[a dielectric-dependent hybrid+SOC] yttrium scandate/BiGa0.5In0.5O3, pseudomorphic on KTaO3(001): band offset VBM(YScO3) − VBM(BiGa0.5In0.5O3) = -0.557 eV, theoretical E_g(YScO3) = 6.529 eV, theoretical E_g(BiGa0.5In0.5O3) = 3.719 eV
[r²SCAN+rVV10] hafnium nitride iodide/PtSTe vdW heterojunction: interlayer binding energy = 14.60 meV/Å², interlayer spacing = 3.871 Å, interface dipole Δ = -0.101 eV
[HSE06] AlKSe2 (space group I-42d): theoretical VBM–CBM gap = 3.76 eV
[r²SCAN+rVV10] P4Rb2SiZn3(010) slab (space group C222) (remark: may be polar): γ_surf = 1.00 J m-2